| formula | space group | system | functional | 3D migration barrier [eV] |
|---|---|---|---|---|
| La5CuBi3 | P63/mcm, no. 193 | La vacancy migration, path: the easiest that leads in all three directions | r2SCAN+rVV10 on a learned potential's paths | 1.64 |
| FeB-type TiB | - | B vacancy migration, path: the easiest that leads in all three directions | r2SCAN on a learned potential's paths | 5.53 |